Simulation summary

r²SCAN predicts that the chalcopyrite BeSnAs₂(102) surface [I4̄2d] has a specific surface energy of 0.87 J/m^2.
r²SCAN gives tetragonal InSn [P4/mmm] a V/N of 27.1 Å³ per atom.